Simulation summary

tetragonal Ba2AgFeO5 (No. 123) by r2SCAN meta-GGA -> unit cell volume (9 atoms) 128.6 Å³
orthorhombic MgZn4SeTe4 (No. 44) by PET-OMat-S (machine-learned potential) -> unit cell volume (20 atoms) 584.9 Å³